Calculated properties

1. C4H10N8O6 (P-1): r²SCAN+rVV10 conventional cell volume (Z = 2) 478.8 Å³, volume per atom 8.550 Å³